DFT results

trigonal LaPtBiO₆ (P312) was studied in DFT (LDA), where its volume of the conventional unit cell equals 127.0 Å³, its number of formula units Z equals 1 and its volume per atom equals 14.11 Å³.
Within hybrid DFT (HSE06), trigonal Pd₃InCu₂ (P3̄m1) is found to have a volume of the conventional unit cell (6 atoms) of 92.06 Å³ and a volume per atom of 15.34 Å³.
SnO (Pca21) was studied in r2SCAN+rVV10, where its volume of the conventional unit cell equals 151.6 Å³ and its number of atoms in the cell equals 8.
monoclinic NiNbO₄ (C2/m) was studied in DFT (r2SCAN), where its volume of the conventional unit cell equals 288.7 Å³, its number of formula units Z equals 4 and its volume per atom equals 12.03 Å³.
orthorhombic BaAgSO (Pmmm) was studied in DFT (LDA), where its volume of the conventional unit cell equals 82.37 Å³ and its number of formula units Z equals 1.
Within DFT (r2SCAN), topaz-OH (Al₂SiO₄(OH)₂) (Pnma) is found to have a volume of the conventional unit cell of 356.8 Å³ and a number of formula units Z of 4.
Within DFT-PBE, hexagonal Ca₆GaN₅ (P6₃/mcm) is found to have a volume of the conventional unit cell of 423.5 Å³ and a number of formula units Z of 2.
Within DFT-PBEsol, tetragonal MgSn (P4/mmm) is found to have a volume of the conventional unit cell of 46.42 Å³ and a number of formula units Z of 1.
rhombohedral SrCu₂Ga (R3̄m) was studied in DFT-PBE, where its volume of the conventional unit cell (hexagonal axes) equals 256.0 Å³, its number of formula units Z equals 3 and its volume per atom equals 21.33 Å³.
Within MACE-MPA-0 (machine-learned potential), tetragonal Ti₂TaZn (P4/mmm) is found to have a volume of the conventional unit cell (4 atoms) of 66.30 Å³.
Within PET-MAD-S 1.6+D3(BJ) (machine-learned potential), monoclinic zirconium(IV) chloride (P2/c) is found to have a volume of the conventional unit cell of 274.0 Å³ and a number of atoms in the cell of 10.
NaGaSn (P-6m2) was studied in DFT (r2SCAN), where its volume of the conventional unit cell (Z = 2) equals 139.3 Å³.